compound & space group & system & theory & remark & result \\
\hline
La3AgSiS7 & P63 & cerium substitutional on lanthanum (Ce_La) & r2SCAN with HSE06 band edges & - & zero-phonon energy for electron capture at a centre of charge +1 2.00 eV; relaxation energy for electron capture in charge state +1 0.35 eV; average phonon energy ⟨ħω⟩ for electron trapping at a defect of charge +1 30 meV; lower bound on the HR factor for electron capture at charge +1 11.6; classical electron capture barrier for charge state +1 1.94 eV; emission maximum assuming radiative electron capture by a center of charge +1 1.65 eV \\
ZrOTe & P4/nmm & niobium substitutional on zirconium (Nb_Zr) & r2SCAN+rVV10 with HSE06 band edges & - & zero-phonon energy for electron capture at a centre of charge +1 1.12 eV; relaxation energy for electron capture in charge state +1 0.20 eV; average phonon energy ⟨ħω⟩ for electron trapping at a defect of charge +1 47 meV; lower bound on the HR factor for electron capture at charge +1 4.2; classical electron capture barrier for charge state +1 1.07 eV; emission maximum assuming radiative electron capture by a center of charge +1 0.92 eV \\
theta-aluminum(III) oxide & - & aluminum vacancy (V_Al), site multiplicity 4, Wyckoff letter i, coordinates 0.09, 0, 0.3 & hybrid DFT (HSE06) & - & zero-phonon energy for electron capture at a centre of charge -2 4.61 eV; relaxation energy for electron capture in charge state -2 1.44 eV; average phonon energy ⟨ħω⟩ for electron trapping at a defect of charge -2 77 meV; lower bound on the HR factor for electron capture at charge -2 18.6; classical electron capture barrier for charge state -2 1.74 eV; emission maximum assuming radiative electron capture by a center of charge -2 3.17 eV \\
BaSi(PO4)2 & C2/m & oxygen interstitial (O_i) & r2SCAN with HSE06 band edges & further charges may be stable & zero-phonon energy for electron capture at a centre of charge 0 4.05 eV; relaxation energy for electron capture in charge state 0 4.33 eV \\
Ca5Si2N6 & C2/m & silicon vacancy (V_Si), site multiplicity 4, Wyckoff letter i, coordinates 0.33, 0, 0.43 & r2SCAN with HSE06 band edges & - & zero-phonon energy for electron capture at a centre of charge -3 1.88 eV; relaxation energy for electron capture in charge state -3 0.56 eV; average phonon energy ⟨ħω⟩ for electron trapping at a defect of charge -3 53 meV; lower bound on the HR factor for electron capture at charge -3 10.6; classical electron capture barrier for charge state -3 0.79 eV; emission maximum assuming radiative electron capture by a center of charge -3 1.33 eV \\
BaTi5O11 (barium pentatitanate) & P21/c & nitrogen substitutional on oxygen (N_O), Wyckoff 4e, x = 0.48, y = 0.24, z = 0.24 & r2SCAN with HSE06 band edges & further charges may be stable & zero-phonon energy for electron capture at a centre of charge 0 2.35 eV; relaxation energy for electron capture in charge state 0 1.20 eV; average phonon energy ⟨ħω⟩ for electron trapping at a defect of charge 0 62 meV; lower bound on the HR factor for electron capture at charge 0 19.3; classical electron capture barrier for charge state 0 0.28 eV; emission maximum assuming radiative electron capture by a center of charge 0 1.15 eV \\
tetragonal strontium titanium trioxide & I4/mcm & strontium vacancy (V_Sr) & r2SCAN with HSE06 band edges & further charges may be stable; By its imaginary polar vibration the perfect crystal would distort at 0 K, and these numbers are for the undistorted form & zero-phonon energy for electron capture at a centre of charge +2 2.87 eV; relaxation energy for electron capture in charge state +2 3.12 eV \\
K2Si2O5 (dipotassium disilicate) & Cc & potassium vacancy (V_K), 4a position with (x, y, z) = (0.16, 0.22, 0.6) & r2SCAN with HSE06 band edges & further charges may be stable & zero-phonon energy for electron capture at a centre of charge 0 4.16 eV; relaxation energy for electron capture in charge state 0 1.40 eV; average phonon energy ⟨ħω⟩ for electron trapping at a defect of charge 0 84 meV; classical electron capture barrier for charge state 0 1.37 eV; emission maximum assuming radiative electron capture by a center of charge 0 2.76 eV; emission FWHM at 300 K for electron capture in charge state 0 0.84 eV \\
FePS & P21/c & chlorine substitutional on sulfur (Cl_S) & r2SCAN with HSE06 band edges & - & 0–0 transition energy for hole capture starting from charge state 0 0.74 eV; lattice relaxation energy for hole capture by the 0 charge state 0.17 eV; average phonon energy for hole capture in charge state 0 41 meV; lower bound on the electron–phonon coupling strength (Huang–Rhys S) for hole capture at defect charge 0 4.1; classical activation energy for non-radiative capture of a hole by the defect with charge 0 0.49 eV; luminescence band maximum for radiative capture of a hole by the defect with charge 0 0.57 eV \\
ZnBeTe2 & Pmn21 & fluorine substitutional on tellurium (F_Te), 2a position with (x, y, z) = (0, 0.1, 0.38) & r2SCAN+rVV10 with HSE06 band edges & - & 0–0 transition energy for hole capture starting from charge state 0 1.36 eV; lattice relaxation energy for hole capture by the 0 charge state 0.97 eV; average phonon energy for hole capture in charge state 0 16 meV; lower bound on the electron–phonon coupling strength (Huang–Rhys S) for hole capture at defect charge 0 62.3; classical activation energy for non-radiative capture of a hole by the defect with charge 0 0.04 eV \\
Be2PN3 & Cmc21 & beryllium interstitial (Be_i) & r2SCAN with HSE06 band edges & - & 0–0 transition energy for hole capture starting from charge state 0 3.78 eV; lattice relaxation energy for hole capture by the 0 charge state 2.22 eV; luminescence band maximum for radiative capture of a hole by the defect with charge 0 1.57 eV; 300 K emission peak width (FWHM) for capture of a VBM hole by the 0 charge state 0.96 eV \\
Rb2Cu2TiS4 & P42/mcm & barium substitutional on rubidium (Ba_Rb) & r2SCAN with HSE06 band edges & further charges may be stable & 0–0 transition energy for hole capture starting from charge state 0 2.02 eV; lattice relaxation energy for hole capture by the 0 charge state 0.18 eV; luminescence band maximum for radiative capture of a hole by the defect with charge 0 1.84 eV; 300 K emission peak width (FWHM) for capture of a VBM hole by the 0 charge state 0.23 eV \\
2H-molybdenum(IV) telluride & - & molybdenum on the tellurium site (Mo_Te) & r2SCAN+rVV10 with HSE06 band edges & - & 0–0 transition energy for hole capture starting from charge state -1 0.66 eV; lattice relaxation energy for hole capture by the -1 charge state 0.14 eV; average phonon energy for hole capture in charge state -1 18 meV; lower bound on the electron–phonon coupling strength (Huang–Rhys S) for hole capture at defect charge -1 7.6; classical activation energy for non-radiative capture of a hole by the defect with charge -1 0.51 eV; luminescence band maximum for radiative capture of a hole by the defect with charge -1 0.53 eV \\
strontianite (SrCO3) & Pnma & interstitial Cu & r2SCAN with HSE06 band edges & further charges may be stable & 0–0 transition energy for hole capture starting from charge state -1 4.77 eV; lattice relaxation energy for hole capture by the -1 charge state 1.64 eV; average phonon energy for hole capture in charge state -1 49 meV; lower bound on the electron–phonon coupling strength (Huang–Rhys S) for hole capture at defect charge -1 33.7; classical activation energy for non-radiative capture of a hole by the defect with charge -1 1.50 eV; luminescence band maximum for radiative capture of a hole by the defect with charge -1 3.13 eV \\
Li4GeO4 (lithium orthogermanate) & Cmcm & germanium vacancy (V_Ge) & r2SCAN with HSE06 band edges & further charges may be stable & 0–0 transition energy for hole capture starting from charge state -2 3.40 eV; lattice relaxation energy for hole capture by the -2 charge state 1.15 eV; luminescence band maximum for radiative capture of a hole by the defect with charge -2 2.25 eV; 300 K emission peak width (FWHM) for capture of a VBM hole by the -2 charge state 0.66 eV \\
Na2Se3 & Pnma & As on Se's site, site 4c at 0.38 0.25 0.2 & r2SCAN with HSE06 band edges & - & 0–0 transition energy for hole capture starting from charge state -1 1.16 eV; lattice relaxation energy for hole capture by the -1 charge state 0.34 eV; average phonon energy for hole capture in charge state -1 20 meV; lower bound on the electron–phonon coupling strength (Huang–Rhys S) for hole capture at defect charge -1 16.5; classical activation energy for non-radiative capture of a hole by the defect with charge -1 0.50 eV; luminescence band maximum for radiative capture of a hole by the defect with charge -1 0.82 eV \\
ScAl7N8 & Cm & aluminum on the nitrogen site (Al_N), 4b (0.03, 0.26, 0.18) & DD-RSH-CAM & further charges may be stable & 0–0 transition energy for hole capture starting from charge state +2 3.18 eV; lattice relaxation energy for hole capture by the +2 charge state 0.77 eV; average phonon energy for hole capture in charge state +2 71 meV; lower bound on the electron–phonon coupling strength (Huang–Rhys S) for hole capture at defect charge +2 10.8; classical activation energy for non-radiative capture of a hole by the defect with charge +2 1.90 eV; luminescence band maximum for radiative capture of a hole by the defect with charge +2 2.41 eV \\
MgZn2Se3 & Cc & zinc interstitial (Zn_i) & r2SCAN with HSE06 band edges & further charges may be stable & 0–0 transition energy for hole capture starting from charge state 0 1.90 eV; lattice relaxation energy for hole capture by the 0 charge state 0.40 eV; average phonon energy for hole capture in charge state 0 25 meV; lower bound on the electron–phonon coupling strength (Huang–Rhys S) for hole capture at defect charge 0 16.1; classical activation energy for non-radiative capture of a hole by the defect with charge 0 1.40 eV; luminescence band maximum for radiative capture of a hole by the defect with charge 0 1.50 eV \\
Al5C3N & P63mc & aluminum vacancy (V_Al), 2b position, fractional coordinates 1/3, 2/3, 0.89 & r2SCAN with HSE06 band edges & further charges may be stable & 0–0 transition energy for hole capture starting from charge state -3 1.29 eV; lattice relaxation energy for hole capture by the -3 charge state 0.39 eV; average phonon energy for hole capture in charge state -3 78 meV; lower bound on the electron–phonon coupling strength (Huang–Rhys S) for hole capture at defect charge -3 5.0; classical activation energy for non-radiative capture of a hole by the defect with charge -3 0.53 eV; luminescence band maximum for radiative capture of a hole by the defect with charge -3 0.90 eV \\
TiSiO4 (titanium orthosilicate) & F-43m & aluminum substitutional on silicon (Al_Si) & r2SCAN with HSE06 band edges & further charges may be stable & zero-phonon energy for electron capture at a centre of charge 0 4.10 eV; relaxation energy for electron capture in charge state 0 1.07 eV; average phonon energy ⟨ħω⟩ for electron trapping at a defect of charge 0 90 meV; lower bound on the HR factor for electron capture at charge 0 11.9; classical electron capture barrier for charge state 0 2.13 eV; emission maximum assuming radiative electron capture by a center of charge 0 3.03 eV \\
2H-tungsten(IV) sulfide & P63/mmc & indium substitutional on tungsten (In_W) & r2SCAN+rVV10 with HSE06 band edges & further charges may be stable & zero-phonon energy for electron capture at a centre of charge 0 1.13 eV; relaxation energy for electron capture in charge state 0 0.05 eV; emission maximum assuming radiative electron capture by a center of charge 0 1.08 eV; emission FWHM at 300 K for electron capture in charge state 0 0.12 eV \\
ZnAlON & Pmc21 & C on N's site & r2SCAN with HSE06 band edges & - & 0–0 transition energy for hole capture starting from charge state -1 1.85 eV; lattice relaxation energy for hole capture by the -1 charge state 0.62 eV; average phonon energy for hole capture in charge state -1 62 meV; lower bound on the electron–phonon coupling strength (Huang–Rhys S) for hole capture at defect charge -1 10.0; classical activation energy for non-radiative capture of a hole by the defect with charge -1 0.60 eV; luminescence band maximum for radiative capture of a hole by the defect with charge -1 1.22 eV \\
ilmenite-type ZnTiO3 & R-3 & Fe on Zn's site & r2SCAN with HSE06 band edges & further charges may be stable & 0–0 transition energy for hole capture starting from charge state 0 3.05 eV; lattice relaxation energy for hole capture by the 0 charge state 0.65 eV; average phonon energy for hole capture in charge state 0 77 meV; lower bound on the electron–phonon coupling strength (Huang–Rhys S) for hole capture at defect charge 0 8.4; classical activation energy for non-radiative capture of a hole by the defect with charge 0 2.24 eV; luminescence band maximum for radiative capture of a hole by the defect with charge 0 2.40 eV \\
zinc-blende aluminum monophosphide & - & silicon substitutional on phosphorus (Si_P) & hybrid DFT (HSE06) & - & zero-phonon energy for electron capture at a centre of charge 0 1.49 eV; relaxation energy for electron capture in charge state 0 0.40 eV; average phonon energy ⟨ħω⟩ for electron trapping at a defect of charge 0 46 meV; lower bound on the HR factor for electron capture at charge 0 8.7; classical electron capture barrier for charge state 0 0.75 eV; emission maximum assuming radiative electron capture by a center of charge 0 1.09 eV \\
Ca2HfZrO6 & P21/c & hafnium vacancy (V_Hf) & r2SCAN with HSE06 band edges & - & zero-phonon energy for electron capture at a centre of charge 0 3.61 eV; relaxation energy for electron capture in charge state 0 3.22 eV; average phonon energy ⟨ħω⟩ for electron trapping at a defect of charge 0 46 meV; lower bound on the HR factor for electron capture at charge 0 70.4; classical electron capture barrier for charge state 0 0.01 eV \\
α-beryllium monoxide & - & beryllium interstitial (Be_i) & hybrid DFT (HSE06) & further charges may be stable & 0–0 transition energy for hole capture starting from charge state +1 6.37 eV; lattice relaxation energy for hole capture by the +1 charge state 2.24 eV; average phonon energy for hole capture in charge state +1 103 meV; lower bound on the electron–phonon coupling strength (Huang–Rhys S) for hole capture at defect charge +1 21.7; classical activation energy for non-radiative capture of a hole by the defect with charge +1 1.91 eV; luminescence band maximum for radiative capture of a hole by the defect with charge +1 4.14 eV \\
monoclinic BIT & - & bismuth on the titanium site (Bi_Ti), 2a position with (x, y, z) = (0.83, 0.25, 0.49) & r2SCAN with HSE06 band edges & - & zero-phonon energy for electron capture at a centre of charge +1 1.95 eV; average phonon energy ⟨ħω⟩ for electron trapping at a defect of charge +1 70 meV \\
Sr2Zn2O2SeS & P3m1 & lithium substitutional on strontium (Li_Sr), 1b position, fractional coordinates 1/3, 2/3, 0.49 & r2SCAN with HSE06 band edges & further charges may be stable & zero-phonon energy for electron capture at a centre of charge 0 2.81 eV \\
α-P3N5 & C2/c & Si on N's site, site 8f at 0.14 0.36 0.9 & r2SCAN with HSE06 band edges & - & zero-phonon energy for electron capture at a centre of charge 0 3.34 eV; relaxation energy for electron capture in charge state 0 0.94 eV; average phonon energy ⟨ħω⟩ for electron trapping at a defect of charge 0 70 meV; lower bound on the HR factor for electron capture at charge 0 13.5; classical electron capture barrier for charge state 0 1.52 eV; emission maximum assuming radiative electron capture by a center of charge 0 2.40 eV \\
Sr3ZnPtO6 & R-3c & lithium substitutional on zinc (Li_Zn) & r2SCAN with HSE06 band edges & further charges may be stable & zero-phonon energy for electron capture at a centre of charge 0 3.54 eV; relaxation energy for electron capture in charge state 0 0.68 eV; average phonon energy ⟨ħω⟩ for electron trapping at a defect of charge 0 66 meV; lower bound on the HR factor for electron capture at charge 0 10.4; classical electron capture barrier for charge state 0 3.00 eV; emission maximum assuming radiative electron capture by a center of charge 0 2.86 eV \\
wurtz-stannite AgCd2GaS4 & - & cadmium vacancy (V_Cd) & r2SCAN with HSE06 band edges & further charges may be stable & zero-phonon energy for electron capture at a centre of charge -1 1.18 eV; relaxation energy for electron capture in charge state -1 0.32 eV; average phonon energy ⟨ħω⟩ for electron trapping at a defect of charge -1 28 meV; lower bound on the HR factor for electron capture at charge -1 11.2; classical electron capture barrier for charge state -1 0.59 eV; emission maximum assuming radiative electron capture by a center of charge -1 0.87 eV \\
BaAl2O(BO3)2 & R32 & beryllium substitutional on boron (Be_B) & r2SCAN with HSE06 band edges & further charges may be stable & zero-phonon energy for electron capture at a centre of charge 0 4.19 eV; relaxation energy for electron capture in charge state 0 1.49 eV; average phonon energy ⟨ħω⟩ for electron trapping at a defect of charge 0 74 meV; classical electron capture barrier for charge state 0 1.23 eV; emission maximum assuming radiative electron capture by a center of charge 0 2.71 eV; emission FWHM at 300 K for electron capture in charge state 0 0.83 eV \\